With r2SCAN, harmonic, we obtain for fcc gold an upper edge divided by lower edge of the lowest-frequency gap in the r2SCAN phonon spectrum (set to 1 without a gap) of 1.